1. Sc₂HfP₂ (#127): r2SCAN (remark: metallic, and in good metals electrons carry most of the heat) B/G 1.42, compressional wave velocity 6.00 km/s, speed of sound (transverse waves) 3.62 km/s, mean acoustic wave velocity 4.00 km/s, ΘD 455 K, lower limit of lattice thermal conductivity 1.1 W/(m·K)
2. Ca₂RuSnN (#123): r2SCAN (remark: metallic, and in good metals electrons carry most of the heat) B/G 1.95, compressional wave velocity 4.93 km/s, speed of sound (transverse waves) 2.72 km/s, mean acoustic wave velocity 3.03 km/s, ΘD 335 K, lower limit of lattice thermal conductivity 0.79 W/(m·K)
3. CaAl₅ (#191): r2SCAN (remark: metallic, and in good metals electrons carry most of the heat) B/G 2.07, compressional wave velocity 6.68 km/s, speed of sound (transverse waves) 3.62 km/s, mean acoustic wave velocity 4.04 km/s, ΘD 446 K, lower limit of lattice thermal conductivity 1.1 W/(m·K)
4. C₃₀H₃₄ (#2): r2SCAN+rVV10 B/G 2.33, compressional wave velocity 3.56 km/s, speed of sound (transverse waves) 1.86 km/s, mean acoustic wave velocity 2.08 km/s, ΘD 304 K, lower limit of lattice thermal conductivity 0.98 W/(m·K)
5. Ca₄CuAg₃ (#25): r2SCAN (remark: metallic, and in good metals electrons carry most of the heat) B/G 2.38, compressional wave velocity 3.73 km/s, speed of sound (transverse waves) 1.93 km/s, mean acoustic wave velocity 2.16 km/s, ΘD 217 K, lower limit of lattice thermal conductivity 0.48 W/(m·K)
6. Ba2Al3Si2 (C2/m): r2SCAN (remark: metallic, and in good metals electrons carry most of the heat) B/G 1.56, compressional wave velocity 4.88 km/s, speed of sound (transverse waves) 2.87 km/s, mean acoustic wave velocity 3.18 km/s, ΘD 317 K, lower limit of lattice thermal conductivity 0.66 W/(m·K)
7. Nb₅Ga₁₃ (#65): r2SCAN (remark: metallic, and in good metals electrons carry most of the heat) B/G 1.41, compressional wave velocity 5.80 km/s, speed of sound (transverse waves) 3.50 km/s, mean acoustic wave velocity 3.87 km/s, ΘD 459 K, lower limit of lattice thermal conductivity 1.1 W/(m·K)
8. Au₃In₄ (#12): r2SCAN (remark: metallic, and in good metals electrons carry most of the heat) B/G 4.17, compressional wave velocity 3.11 km/s, speed of sound (transverse waves) 1.33 km/s, mean acoustic wave velocity 1.50 km/s, ΘD 157 K, lower limit of lattice thermal conductivity 0.40 W/(m·K)